Calculated properties

Sc3SiSe2 (C2/c) was studied in r2SCAN+rVV10, where its net magnetic moment equals 0.0 μB per atom.